We ran r²SCAN on TaW6Mo5 (space group Immm, orthorhombic) and found that its distance to the convex hull is 21 meV atom⁻¹, its crystal binding energy relative to isolated atoms is 7.03 eV per atom, its total DOS at the Fermi energy is 0.41 per eV per atom, its bare Sommerfeld coefficient is 11.5 mJ/(mol K²), its mass per unit volume is 15.32 g cm⁻³ and its E_form (SOC) is -0.030 eV per atom.

When RbSnIO6 (space group P6322, hexagonal) is calculated with r²SCAN, the lattice vibrational entropy at 50 K is 24.3 J/(mol K), the lattice vibrational entropy at 100 K is 62.1 J/(mol K), the lattice vibrational entropy at 200 K is 132.3 J/(mol K), the lattice vibrational entropy at 298 K is 192.6 J/(mol K), the lattice vibrational entropy at 600 K is 324.9 J/(mol K) and the lattice vibrational entropy at 1000 K is 433.8 J/(mol K).

We ran r²SCAN on Sc2PdPt2Zn (space group Ibam, orthorhombic) and found that its distance to the convex hull is 82 meV atom⁻¹, its crystal binding energy relative to isolated atoms is 5.16 eV per atom, its total DOS at the Fermi energy is 0.46 per eV per atom, its bare Sommerfeld coefficient is 6.48 mJ/(mol K²), its mass per unit volume is 10.39 g cm⁻³ and its E_form (SOC) is -0.974 eV per atom.

When Ca3Zn2Sb4 (space group C2/m, monoclinic) is calculated with r2SCAN+rVV10, the distance to the convex hull is 22 meV atom⁻¹, the crystal binding energy relative to isolated atoms is 3.15 eV per atom, the total DOS at the Fermi energy is 0.16 per eV per atom, the bare Sommerfeld coefficient is 3.33 mJ/(mol K²), the mass per unit volume is 5.13 g cm⁻³ and the E_form (SOC) is -0.797 eV per atom.

When magnesite (MgCO3) (space group R-3c) (at 10 GPa) is calculated with PBEsol, the frequency of the lowest Γ-point optical mode (negative values denote imaginary frequencies) is 222.9 cm^-1, the orientation-averaged linear thermal expansion coefficient αL(300 K) is 7.142 ×10⁻⁶ K⁻¹, the Grüneisen parameter at room temperature is 1.184, the isobaric heat capacity Cp at room temperature is 72.90 J/(mol K) and the 298.15 K entropy is 58.45 J/(mol K). As measured, MgCO3 (R-3c) at ambient pressure has a heat capacity of 75.52 J/(mol K) (298 K). As measured, MgCO3 (calcite, R-3c) at ambient pressure has a linear thermal expansion coefficient of 11 10⁻⁶/K (single value for anisotropic crystal). As measured, MgCO3 (magnesite, R-3c) at ambient pressure has a Grüneisen parameter of 1.4 (macroscopic thermodynamic value) and a standard entropy of 65.7 J/(mol K) (298.15 K).

We ran PBEsol+DMFT on Ti4CN3 (space group Pmmm, orthorhombic) and found that its electronic specific-heat coefficient γ is 8.880 mJ/(mol K²).

We ran r²SCAN on Sc2TaPd9 (space group P4/mmm) and found that its distance to the convex hull is 0.0 meV atom⁻¹, its crystal binding energy relative to isolated atoms is 5.18 eV per atom, its total DOS at the Fermi energy is 0.15 per eV per atom, its bare Sommerfeld coefficient is 4.2 mJ/(mol K²), its mass per unit volume is 10.97 g cm⁻³ and its E_form (SOC) is -0.767 eV per atom.

When La3RuSb (space group Pnma, orthorhombic) is calculated with r2SCAN+rVV10, the distance to the convex hull is 0.0 meV atom⁻¹, the crystal binding energy relative to isolated atoms is 5.25 eV per atom, the total DOS at the Fermi energy is 0.62 per eV per atom, the bare Sommerfeld coefficient is 7.35 mJ/(mol K²), the mass per unit volume is 7.09 g cm⁻³ and the E_form (SOC) is -0.816 eV per atom.

When SrIn (space group Cmcm, orthorhombic) is calculated with r²SCAN, the distance to the convex hull is 0.0 meV atom⁻¹, the crystal binding energy relative to isolated atoms is 2.66 eV per atom, the total DOS at the Fermi energy is 0.47 per eV per atom, the bare Sommerfeld coefficient is 2.22 mJ/(mol K²) and the mass per unit volume is 4.75 g cm⁻³.

When La8Co2C (space group C2/m, monoclinic) is calculated with r²SCAN, the distance to the convex hull is 77 meV atom⁻¹, the crystal binding energy relative to isolated atoms is 4.43 eV per atom, the total DOS at the Fermi energy is 0.84 per eV per atom, the bare Sommerfeld coefficient is 21.7 mJ/(mol K²) and the mass per unit volume is 6.22 g cm⁻³.

We ran PET-OMat, harmonic, on a structure that the potential relaxed and DFT didn't on Sr3Mo2Al3 (space group Cmcm, orthorhombic) and found that its upper-to-lower edge frequency ratio of the lowest phonon band gap (machine-learning potential, 1 if no gap) is 1, its MLIP zero-point energy E_ZPE is 30.7 meV atom⁻¹ and its vibrational contribution to the entropy at T = 298 K (ML potential) is 288.8 J/(mol K).

We ran r2SCAN+U on Cu3NiF6 (space group P-1, triclinic) and found that its lattice vibrational entropy at 50 K is 39 J/(mol K), its lattice vibrational entropy at 100 K is 101 J/(mol K), its lattice vibrational entropy at 200 K is 210 J/(mol K), its lattice vibrational entropy at 298 K is 292 J/(mol K), its lattice vibrational entropy at 600 K is 453 J/(mol K) and its lattice vibrational entropy at 1000 K is 578 J/(mol K).

We ran PBEsol+DMFT on the (001) TiNi4P2 surface (space group P42/mnm, tetragonal) (film 3.5 angstroms in thickness) and found that its electronic specific-heat coefficient γ is 29.484 mJ/(mol K²).

When Na2TlNiO4 (space group P2/m) is calculated with r2SCAN+U, the distance to the convex hull is 92 meV atom⁻¹, the total DOS at the Fermi energy is 0.03 per eV per atom, the bare Sommerfeld coefficient is 0.64 mJ/(mol K²), the mass per unit volume is 6.60 g cm⁻³ and the E_form (SOC) is -1.221 eV per atom.

When LaBS3 (space group P21/m, monoclinic) is calculated with r²SCAN, the isochoric molar heat capacity at 50 K is 32.5 J/(mol K), the isochoric molar heat capacity at 100 K is 62.5 J/(mol K), the isochoric molar heat capacity at 200 K is 89.5 J/(mol K), the isochoric molar heat capacity at 298 K is 102.0 J/(mol K), the isochoric molar heat capacity at 600 K is 117.0 J/(mol K) and the isochoric molar heat capacity at 1000 K is 121.5 J/(mol K).

We ran r²SCAN on SrRh3Sn2 (space group P6/mmm, hexagonal) and found that its distance to the convex hull is 0.0 meV atom⁻¹, its crystal binding energy relative to isolated atoms is 4.71 eV per atom, its total DOS at the Fermi energy is 0.34 per eV per atom, its bare Sommerfeld coefficient is 4.80 mJ/(mol K²), its mass per unit volume is 8.62 g cm⁻³ and its E_form (SOC) is -0.600 eV per atom.

When the (100) surface of CrCo5 (space group C2/m) (3.7 Å film) is calculated with PBEsol+DMFT, the electronic specific-heat coefficient γ is 88.62 mJ/(mol K²).

When RbBe2(BO3)F2 (space group R-3c, rhombohedral) is calculated with r²SCAN, the lattice vibrational entropy at 50 K is 18.9 J/(mol K), the lattice vibrational entropy at 100 K is 51.3 J/(mol K), the lattice vibrational entropy at 200 K is 108.9 J/(mol K), the lattice vibrational entropy at 298 K is 158.4 J/(mol K), the lattice vibrational entropy at 600 K is 274.5 J/(mol K) and the lattice vibrational entropy at 1000 K is 377.1 J/(mol K).

When Sr2Mg15Zn2 (space group R-3m, rhombohedral) is calculated with r²SCAN, the distance to the convex hull is 61 meV atom⁻¹, the crystal binding energy relative to isolated atoms is 1.72 eV per atom, the total DOS at the Fermi energy is 0.45 per eV per atom, the bare Sommerfeld coefficient is 19.9 mJ/(mol K²) and the mass per unit volume is 2.38 g cm⁻³.

We ran r²SCAN on V2Te3 (space group P21/m) and found that its distance to the convex hull is 28 meV atom⁻¹, its crystal binding energy relative to isolated atoms is 3.78 eV per atom, its total DOS at the Fermi energy is 0.16 per eV per atom, its bare Sommerfeld coefficient is 1.85 mJ/(mol K²), its mass per unit volume is 6.41 g cm⁻³ and its E_form (SOC) is -0.544 eV per atom.

When V2FeGaN (space group P4/mmm, tetragonal) is calculated with PBEsol+DMFT, the electronic specific-heat coefficient γ is 38.405 mJ/(mol K²).

We ran r²SCAN on CaNi4In (space group F-43m, cubic) and found that its distance to the convex hull is 22 meV atom⁻¹, its crystal binding energy relative to isolated atoms is 4.02 eV per atom, its total DOS at the Fermi energy is 0.59 per eV per atom, its bare Sommerfeld coefficient is 8.34 mJ/(mol K²) and its mass per unit volume is 7.62 g cm⁻³.

We ran r²SCAN on ilmenite-type MgGeO3 (space group R-3, rhombohedral) and found that its lattice vibrational entropy at 50 K is 1.5 J/(mol K), its lattice vibrational entropy at 100 K is 10.0 J/(mol K), its lattice vibrational entropy at 200 K is 39.0 J/(mol K), its lattice vibrational entropy at 298 K is 69.0 J/(mol K), its lattice vibrational entropy at 600 K is 140.5 J/(mol K) and its lattice vibrational entropy at 1000 K is 200.5 J/(mol K). Experiment gives MgGeO3 (phase not stated) a standard entropy of 70.5 J/(mol K) (298 K).

When melt-quenched amorphous SiO2-TeO2 (30 mol% SiO2, balance TeO2) is calculated with r2SCAN+rVV10 (remark: a learned potential made the glass), the vibrational entropy at 300 K is 2.54 k_B per atom and the vibrational zero-point energy is 73.8 meV atom⁻¹.

We ran r2SCAN+rVV10 on melt-quenched amorphous H0.4N0.3Si0.3 (density 2.188 g/cm³) (remark: a learned potential made the glass) and found that its vibrational entropy at 300 K is 1.098 k_B per atom and its vibrational zero-point energy is 162 meV atom⁻¹.

We ran PBEsol+DMFT on IrCo5Ag2 (space group Amm2, orthorhombic) and found that its electronic specific-heat coefficient γ is 262.08 mJ/(mol K²).

We ran r²SCAN on CaLa (space group P-3m1, trigonal) and found that its distance to the convex hull is 8 meV atom⁻¹, its crystal binding energy relative to isolated atoms is 3.00 eV per atom, its total DOS at the Fermi energy is 0.84 per eV per atom, its bare Sommerfeld coefficient is 3.98 mJ/(mol K²) and its mass per unit volume is 3.61 g cm⁻³.

When Ca2AuIn7 (space group P-4m2) is calculated with r²SCAN, the distance to the convex hull is 93 meV atom⁻¹, the crystal binding energy relative to isolated atoms is 2.79 eV per atom, the total DOS at the Fermi energy is 0.20 per eV per atom, the bare Sommerfeld coefficient is 4.8 mJ/(mol K²), the mass per unit volume is 6.72 g cm⁻³ and the E_form (SOC) is -0.362 eV per atom.

We ran r²SCAN on amorphous W40Ni25P25B10 (remark: a learned potential made the glass) and found that its D(EF) is 0.47 per eV per atom and its band-structure Sommerfeld coefficient γ_band is 1.3 ×10⁻⁴ k_B/K per atom.

We ran PBEsol+DMFT on the (0001) VCo2Ni surface (space group R-3m, rhombohedral) (film 12.0 angstroms in thickness) and found that its electronic specific-heat coefficient γ is 23.636 mJ/(mol K²).

When La5B2O2N4 (space group C2/m, monoclinic) is calculated with r²SCAN, the distance to the convex hull is 0.0 meV atom⁻¹, the crystal binding energy relative to isolated atoms is 6.39 eV per atom, the total DOS at the Fermi energy is 0.22 per eV per atom, the bare Sommerfeld coefficient is 6.9 mJ/(mol K²) and the mass per unit volume is 6.75 g cm⁻³.

When MgAu6Zn5 (space group Immm, orthorhombic) is calculated with r²SCAN, the distance to the convex hull is 8 meV atom⁻¹, the crystal binding energy relative to isolated atoms is 2.76 eV per atom, the total DOS at the Fermi energy is 0.22 per eV per atom, the bare Sommerfeld coefficient is 6.2 mJ/(mol K²), the mass per unit volume is 13.35 g cm⁻³ and the E_form (SOC) is -0.297 eV per atom.